First-principles data

rev-vdW-DF2 run on manganese thiophosphate (C2/m, no. 12) finished: volume of the unit cell = 398.5 Å³, number of atoms in the cell = 20
r2SCAN meta-GGA run on Sn₃IrF₃ (R-3c, no. 167) finished: cell volume V (hexagonal axes) = 798.0 Å³, number of formula units Z = 6
PBE0 run on Ca18Mg5PtO24 (P1) finished: unit cell volume (48 atoms) = 614.4 Å³
DFT-LDA run on Mg3Zn3SSe2Te3 (Pm) finished: cell volume = 315.9 Å³, number of formula units Z = 1, volume per atom = 26.32 Å³
r2SCAN meta-GGA run on LiIn₅S₈ (F-43m, no. 216) finished: unit cell volume (56 atoms) = 1265 Å³
rigid-ion Morse (force field) run on ZrTiGe₄O₁₂ (C2, no. 5) finished: unit cell volume (36 atoms) = 486.7 Å³
DFT-LDA run on LuCo₂BGe (I4mm, no. 107) finished: unit cell volume = 122.1 Å³, number of atoms in the cell = 10
r2SCAN meta-GGA run on NiSi₃P₄ (Pmn2₁, no. 31) finished: volume of the unit cell (Z = 6) = 830.9 Å³
r2SCAN meta-GGA run on Mg2RhPb (F-43m) finished: unit-cell volume = 298.2 Å³, number of atoms in the cell = 16
PET-MAD-S 1.6 (machine-learned potential) run on MgAg2SnSe4 (I-4) finished: volume of the conventional unit cell = 438.3 Å³, number of formula units Z = 2
PET-MAD-S 1.6 (machine-learned potential) run on GaIn3N4 (P3m1) finished: unit cell volume = 116.1 Å³, number of atoms in the cell = 8
r2SCAN+U+rVV10 run on K3NaFeCl6 (P-1) finished: volume of the unit cell (22 atoms) = 755.3 Å³
r2SCAN meta-GGA run on Au₃As (Pm-3m, no. 221) finished: volume of the conventional unit cell = 116.9 Å³, number of formula units Z = 1, volume per atom = 29.24 Å³
r2SCAN+rVV10 run on silver(I) perrhenate (I4₁/a, no. 88) finished: conventional cell volume = 323.3 Å³, number of formula units Z = 4
r2SCAN meta-GGA run on RbFe2P2 (I4/mmm) finished: unit cell volume = 207.5 Å³, number of atoms in the cell = 10
r2SCAN meta-GGA run on Mn₅FeSi₂ (P-4m2, no. 115) finished: unit-cell volume (Z = 1) = 91.04 Å³
r2SCAN meta-GGA run on ZnAl2S4 (I-4) finished: unit cell volume = 292.2 Å³, number of formula units Z = 2
r2SCAN meta-GGA run on BeGeAs₂ (I-42d, no. 122) finished: cell volume V (Z = 4) = 317.0 Å³
vdW-DF2 run on MgCd₄Se₂Te₃ (R3m, no. 160) finished: unit cell volume (hexagonal axes) = 1073 Å³, number of formula units Z = 3
MS-PBEl run on Cd₄SnGe₃As₈ (C2, no. 5) finished: unit cell volume = 848.1 Å³, number of formula units Z = 2, volume per atom = 26.50 Å³
GGA-PBE run on cubic antiperovskite Ca₃SiO finished: unit cell volume = 104.7 Å³, number of atoms in the cell = 5, volume per atom = 20.94 Å³
r2SCAN+U run on Cr3V2O10 (P21) finished: cell volume = 293.7 Å³, number of atoms in the cell = 30
r2SCAN meta-GGA run on YZr₂B₆ (P6/mmm, no. 191) finished: unit cell volume = 97.65 Å³, number of atoms in the cell = 9
r2SCAN meta-GGA run on Li₇Mn₄RhO₁₂ (C2, no. 5) finished: volume of the unit cell (Z = 2) = 415.5 Å³, volume per atom = 8.657 Å³